{"formula": "InBiSe2", "sg": "R3m", "xc": "r2SCAN meta-GGA", "large-polaron binding energy for holes [meV]": 10, "Fröhlich binding energy for electrons [meV]": 10}
{"formula": "cadmium carbodiimide", "sg": "R-3m", "xc": "r2SCAN meta-GGA", "large-polaron binding energy for holes [meV]": 132, "Fröhlich binding energy for electrons [meV]": 106}
{"formula": "antifluorite disodium selenide", "xc": "r2SCAN meta-GGA", "large-polaron binding energy for holes [meV]": 129, "Fröhlich binding energy for electrons [meV]": 40}